DFT results

Electron transport in monoclinic AgP3S6 (No. 13) was studied in r2SCAN with spin–orbit coupling, where its (PF/τ)_max (300 K) equals 12 ×10¹⁰ W/(m K² s), its (PF/τ)_max (600 K) equals 26 ×10¹⁰ W/(m K² s) and its (PF/τ)_max (900 K) equals 33 ×10¹⁰ W/(m K² s).
amorphous 41.4ZrO2–14.9La2O3–29.9SiO2–13.8HfO2 (mol%) was studied in r2SCAN+rVV10 (remark: a learned potential made the glass; this method failed its lab check; its conductivities tend to be low), where its Allen-Feldman thermal conductivity at 100 K equals 0.394 W/(m·K), its Allen-Feldman thermal conductivity at 150 K equals 0.538 W/(m·K), its Allen-Feldman thermal conductivity at 200 K equals 0.641 W/(m·K), its Allen-Feldman thermal conductivity at 250 K equals 0.712 W/(m·K), its Allen-Feldman thermal conductivity at 400 K equals 0.828 W/(m·K) and its Allen-Feldman thermal conductivity at 500 K equals 0.864 W/(m·K).